We ran r2SCANh on Pb4Ti3TeO13 (R3m) and found that its total magnetic moment is 0.00 μB per formula unit.
When NaBi₃S₅ (C2/m) is calculated with DFT-PBE, the total magnetic moment is 0.00 μB per formula unit.
We ran DFT-r2SCAN on C15 LaFe₂ and found that its total magnetic moment is 4.11 μB per formula unit.
We ran DFT-r2SCAN on AgZn2GaTe4 (I-42m) and found that its total magnetic moment is 0.00 μB per formula unit.
When BaPaOs₂ (Fm3̄m) is calculated with DFT-r2SCAN, the total magnetic moment is 0.00 μB per formula unit.
We ran r2SCAN+U on MnSi₂O₆ (P4₂/mnm) and found that its total magnetic moment is 0.00 μB per formula unit.
When BaAcN4 (C2/m) is calculated with DFT-r2SCAN, the total magnetic moment is 0.00 μB per formula unit.
We ran WC on NiTi (P31m) and found that its total magnetic moment is 0.28 μB per formula unit.